TiWO5 (No. 51) by GGA-PBE -> unit-cell volume 169.9 Å³, number of formula units Z 2, volume per atom 12.13 Å³
SrN6 (No. 70) by HSE -> cell volume V 852.8 Å³, number of formula units Z 8, volume per atom 15.23 Å³